Calculated properties

| crystal | symmetry | case | functional | result |
|---|---|---|---|---|
| FeRhCoSi | F-43m | +2% uniaxial strain along [001], other dimensions held | SCAN+rVV10 | N(E) within ~0.2 eV of EF 0.637 states/eV per atom; mean Fermi velocity ⟨vF⟩ 3.647 10⁵ m/s; spin polarization near the Fermi level -49.16 %; maximum spin magnetic moment on a single atom 3.227 μB |
| MoTe2 | P-6m2 | Re on Mo's site, site 2h at 1/3 2/3 0.32, in the growth that favours it most | r2SCAN+rVV10 with HSE06 band edges | midgap formation energy 0.88 eV |
| Ta2NbWC3 | R3m, No. 160 | - | HISS+SOC | N(E) within ~0.2 eV of EF 0.285 states/eV per atom |
| Mg3HgZnSe5 | R3m, No. 160 | - | DFT (r2SCAN) | directional harmonic mean hole mass ⟨1/mh*⟩⁻¹ 0.366 m_0 |
| Ca3Ni4In4 | I-43m, No. 217 | - | HISS | calculated bandgap 0.0 eV |
| Ni3Pa2O8 | C2/m, No. 12 | - | hybrid DFT (HSE06) | maximum magnitude of the atomic-sphere moment μ(Ni) 1.72 μB; maximum magnitude of the atomic-sphere moment μ(O) 0.13 μB |
| Y2MnScS6 | P21/c | at 600 K | DFT (r2SCAN) | lattice component of thermal conductivity (κl) 1.2 W m⁻¹ K⁻¹; lattice thermal conductivity κ_pure of isotopically pure material 1.2 W m⁻¹ K⁻¹; phonon thermal conductivity κph in grains of size 100 nm 1.1 W m⁻¹ K⁻¹; lattice thermal diffusivity 0.58 mm²/s; volumetric specific heat at constant volume 1.99 MJ/(m³ K); mode-heat-capacity-weighted average anharmonic linewidth as a percentage of frequency 5.0 |
| Sr3Fe3TaSi2O14 | P321, No. 150 | - | r2SCAN+U | energy separation between the spin-up and spin-down valence band maxima 0.27 eV; opposite-spin conduction band edge above the CBM 0.11 eV |